Calculated properties

compound; space group; functional; volume of the unit cell [Å³]; number of atoms in the cell
monoclinic Ca2Ir2In; #15; DFT-r2SCAN; 448.0; 20